When Cd₃Y₄Fe₂ (space group P2/m) is calculated with hybrid DFT (HSE06) (remark: doubtful: it relaxed to a cell whose proportions differ from the given one's by over 8%), the conventional cell volume is 218.0 Å³ and the number of atoms in the cell is 9. We ran DFT-PBEsol on AuCs (space group Pm-3m) and found that its conventional cell volume is 72.58 Å³ and its number of atoms in the cell is 2. When In2GaAlAs4 (space group Cm) is calculated with vdW-DF-C09, the volume of the unit cell is 417.0 Å³ and the number of formula units Z is 2. When Ga₂AlAsS₃ (space group Cm) is calculated with DFT (r2SCAN), the unit-cell volume (Z = 2) is 315.5 Å³. We ran DFT-PBE on Cd4SSeTe2 (space group Pm) and found that its cell volume V is 255.6 Å³ and its number of formula units Z is 1. We ran DFT-PBE on ordered In₁.₅Ga₀.₅O₃ (space group R3) and found that its unit-cell volume (hexagonal axes) is 376.7 Å³ and its number of atoms in the cell is 30. When monoclinic AlNbO4 (space group C2/m) is calculated with hybrid DFT (HSE06), the cell volume (Z = 4) is 279.8 Å³. When KAg₂YCl₆ (space group R-3) is calculated with DFT (LDA), the unit cell volume (hexagonal axes) is 813.2 Å³ and the number of formula units Z is 3.